DFT results

Compound	Space group	Theory	Volume [Å^3/atom]
tetragonal LaIr2Ge2	I4/mmm	DFT-r2SCAN	18.7